Simulation summary

farringtonite magnesium phosphate | r²SCAN | lattice thermal conductivity along a at 300 K by the Boltzmann equation in r2SCAN 9.55 W/(m K) | lattice thermal conductivity along b at 300 K by the Boltzmann equation in r2SCAN 5.68 W/(m K) | lattice thermal conductivity along c at 300 K by the Boltzmann equation in r2SCAN 8.86 W/(m K) | free path beyond which half of the heat is carried at 300 K by the Boltzmann equation in r2SCAN 26.7 nm | mean lattice thermal conductivity with one isotope of each element at 300 K by the Boltzmann equation in r2SCAN 7.64 W/(m K) | share of the heat-carrying phonons' scattering that is by four-phonon collisions at 300 K by the Boltzmann equation in r2SCAN 8.1 %
BiNiO(AsO4) (space group P-1) | r²SCAN (remark: without scattering by spins) | lattice thermal conductivity along a at 300 K by the Boltzmann equation in r2SCAN 5.24 W/(m K) | lattice thermal conductivity along b at 300 K by the Boltzmann equation in r2SCAN 4.65 W/(m K) | lattice thermal conductivity along c at 300 K by the Boltzmann equation in r2SCAN 4.88 W/(m K) | mean lattice thermal conductivity with one isotope of each element at 300 K by the Boltzmann equation in r2SCAN 4.89 W/(m K) | lattice thermal conductivity in its best direction at 300 K by the Boltzmann equation in r2SCAN 5.62 W/(m K)
NaGe3SbTe5 (space group R3m) | r²SCAN+rVV10 | lattice thermal conductivity along a at 300 K by the Boltzmann equation in r2SCAN 1.27 W/(m K) | lattice thermal conductivity along b at 300 K by the Boltzmann equation in r2SCAN 1.27 W/(m K) | lattice thermal conductivity along c at 300 K by the Boltzmann equation in r2SCAN 0.63 W/(m K) | free path beyond which half of the heat is carried at 300 K by the Boltzmann equation in r2SCAN 5.9 nm | mean lattice thermal conductivity with one isotope of each element at 300 K by the Boltzmann equation in r2SCAN 1.06 W/(m K) | share of the heat-carrying phonons' scattering that is by four-phonon collisions at 300 K by the Boltzmann equation in r2SCAN 13.7 %
Cu3Hg2Ga3Ge4Te16 (space group P2) | r²SCAN | lattice thermal conductivity along a at 300 K by the Boltzmann equation in r2SCAN 1.44 W/(m K) | lattice thermal conductivity along b at 300 K by the Boltzmann equation in r2SCAN 0.67 W/(m K) | lattice thermal conductivity along c at 300 K by the Boltzmann equation in r2SCAN 1.46 W/(m K) | free path beyond which half of the heat is carried at 300 K by the Boltzmann equation in r2SCAN 41.1 nm | mean lattice thermal conductivity with one isotope of each element at 300 K by the Boltzmann equation in r2SCAN 1.21 W/(m K) | share of the heat-carrying phonons' scattering that is by four-phonon collisions at 300 K by the Boltzmann equation in r2SCAN 15.3 %
Rb2ZrTe3 (space group P21/c) | r²SCAN+rVV10 | lattice thermal conductivity along a at 300 K by the Boltzmann equation in r2SCAN 0.35 W/(m K) | lattice thermal conductivity along b at 300 K by the Boltzmann equation in r2SCAN 0.24 W/(m K) | lattice thermal conductivity along c at 300 K by the Boltzmann equation in r2SCAN 0.61 W/(m K) | free path beyond which half of the heat is carried at 300 K by the Boltzmann equation in r2SCAN 2.1 nm | mean lattice thermal conductivity with one isotope of each element at 300 K by the Boltzmann equation in r2SCAN 0.38 W/(m K) | share of the heat-carrying phonons' scattering that is by four-phonon collisions at 300 K by the Boltzmann equation in r2SCAN 13.5 %
Cu3AsSe3S (space group Cm) | r²SCAN (remark: without scattering by electrons) | lattice thermal conductivity along a at 300 K by the Boltzmann equation in r2SCAN 3.96 W/(m K) | lattice thermal conductivity along b at 300 K by the Boltzmann equation in r2SCAN 4.10 W/(m K) | lattice thermal conductivity along c at 300 K by the Boltzmann equation in r2SCAN 3.82 W/(m K) | mean lattice thermal conductivity with one isotope of each element at 300 K by the Boltzmann equation in r2SCAN 3.94 W/(m K) | lattice thermal conductivity in its best direction at 300 K by the Boltzmann equation in r2SCAN 4.10 W/(m K)
CaCd2ZnSe4 (space group I-4) | r²SCAN+rVV10 | lattice thermal conductivity along a at 300 K by the Boltzmann equation in r2SCAN 2.11 W/(m K) | lattice thermal conductivity along b at 300 K by the Boltzmann equation in r2SCAN 2.11 W/(m K) | lattice thermal conductivity along c at 300 K by the Boltzmann equation in r2SCAN 1.63 W/(m K) | free path beyond which half of the heat is carried at 300 K by the Boltzmann equation in r2SCAN 28.0 nm | mean lattice thermal conductivity with one isotope of each element at 300 K by the Boltzmann equation in r2SCAN 1.96 W/(m K) | share of the heat-carrying phonons' scattering that is by four-phonon collisions at 300 K by the Boltzmann equation in r2SCAN 17.0 %
silicon monotelluride (SiTe) (space group Cmc21) | r²SCAN+rVV10 | lattice thermal conductivity along a at 300 K by the Boltzmann equation in r2SCAN 13.24 W/(m K) | lattice thermal conductivity along b at 300 K by the Boltzmann equation in r2SCAN 1.58 W/(m K) | lattice thermal conductivity along c at 300 K by the Boltzmann equation in r2SCAN 13.88 W/(m K) | free path beyond which half of the heat is carried at 300 K by the Boltzmann equation in r2SCAN 27.9 nm | mean lattice thermal conductivity with one isotope of each element at 300 K by the Boltzmann equation in r2SCAN 10.07 W/(m K) | share of the heat-carrying phonons' scattering that is by four-phonon collisions at 300 K by the Boltzmann equation in r2SCAN 9.7 %